Calculated properties

At the GGA-PBEsol level, Cu2GeS3 (Imm2) shows a unit cell volume (12 atoms) of 215.7 Å³.
According to PET-OMat-S (machine-learned potential), Cd5S4Te (No. 119) has a volume of the conventional unit cell of 560.1 Å³ and a number of formula units Z of 2.
According to vdW-DF2, Ti2CSi (No. 44) has a unit cell volume (Z = 2) of 103.6 Å³ and a volume per atom of 12.95 Å³.
At the optB86b-vdW level, chalcopyrite silver aluminum disulfide shows a cell volume V of 338.3 Å³, a number of atoms in the cell of 16 and a volume per atom of 21.15 Å³.
According to r2SCAN meta-GGA, Sn2AsS (No. 166) has a unit cell volume (hexagonal axes, 12 atoms) of 286.9 Å³.
According to r2SCAN+rVV10, Cu3InO3 (No. 2) has a cell volume V (14 atoms) of 170.5 Å³.
According to r2SCAN+rVV10, CsCaBiI6 (No. 149) has a volume of the conventional unit cell of 447.6 Å³ and a number of atoms in the cell of 9.
At the LAK level, Ti5C2N3 (No. 187) shows a volume of the conventional unit cell (Z = 1) of 104.1 Å³.
At the r2SCAN meta-GGA level, cubic scandium(III) oxide (No. 206) shows a volume of the conventional unit cell of 950.4 Å³, a number of formula units Z of 16 and a volume per atom of 11.88 Å³.
According to r2SCAN+rVV10, Cs2AgAsBr6 (Fm-3m) has a unit cell volume (40 atoms) of 1281 Å³.
At the r2SCAN+D3(BJ) level, germanium monohydride (No. 166) shows a cell volume (hexagonal axes) of 196.8 Å³ and a number of formula units Z of 6.
At the r2SCAN meta-GGA level, orthorhombic AGS shows a unit cell volume (Z = 4) of 345.4 Å³.